tetragonal Cd₄Te₂SeS [No. 121], In atom occupying a Cd lattice site, growth conditions most conducive to defect formation
functional: r2SCAN+rVV10 with HSE06 band edges
defect formation energy at mid-gap: -0.25 eV